Simulation summary

Compound	Space group	Theory	Result
Ca3Ti2O7	Imm2	r²SCAN + spin-orbit coupling	valence spin splitting 0.00 meV; conduction spin splitting 2 meV
wurtzite-kesterite Cu₂ZnSiS₄	-	r²SCAN + spin-orbit coupling	valence spin splitting 0.00 meV; valence spin splitting coefficient α 0.05 eV Å; conduction spin splitting 0.00 meV
PtGeF₆	C2/m	r²SCAN + spin-orbit coupling	valence spin splitting 0.00 meV; valence spin splitting coefficient α 0.00 eV Å; conduction spin splitting 0.00 meV; conduction spin splitting coefficient α 0.00 eV Å
SbOSe	C2	r²SCAN + spin-orbit coupling	valence spin splitting 18 meV; valence spin splitting coefficient α 0.37 eV Å; conduction spin splitting 75 meV
HgGeF₆	R3̄	r²SCAN + spin-orbit coupling	valence spin splitting 0.00 meV; valence spin splitting coefficient α 0.00 eV Å; conduction spin splitting 0.00 meV; conduction spin splitting coefficient α 0.00 eV Å
C₂₀H₁₅NO₃	P1̄	r²SCAN + spin-orbit coupling	valence spin splitting 0.00 meV; valence spin splitting coefficient α 0.00 eV Å; conduction spin splitting 0.00 meV; conduction spin splitting coefficient α 0.00 eV Å
La₂Mo₃O₁₂	P4̄2₁m	r²SCAN + spin-orbit coupling	valence spin splitting 0.00 meV; conduction spin splitting 0.00 meV
Ta₃O₇F	Cmmm	r²SCAN + spin-orbit coupling	valence spin splitting 0.00 meV; valence spin splitting coefficient α 0.00 eV Å; conduction spin splitting 0.00 meV; conduction spin splitting coefficient α 0.00 eV Å
NaICl₄	C2/c	r²SCAN + spin-orbit coupling	valence spin splitting 0.00 meV; valence spin splitting coefficient α 0.00 eV Å; conduction spin splitting 0.00 meV; conduction spin splitting coefficient α 0.00 eV Å
C₅H₁₅NO₆P₂	P1̄	r²SCAN + spin-orbit coupling	valence spin splitting 0.00 meV; valence spin splitting coefficient α 0.00 eV Å; conduction spin splitting 0.00 meV; conduction spin splitting coefficient α 0.00 eV Å
C₁₄H₂₀N₂O₁₀	P1̄	r²SCAN + spin-orbit coupling	valence spin splitting 0.00 meV; valence spin splitting coefficient α 0.00 eV Å; conduction spin splitting 0.00 meV; conduction spin splitting coefficient α 0.00 eV Å
NaAc₂InTe₄	P2/m	r²SCAN + spin-orbit coupling	valence spin splitting 0.00 meV; valence spin splitting coefficient α 0.00 eV Å; conduction spin splitting 0.00 meV; conduction spin splitting coefficient α 0.00 eV Å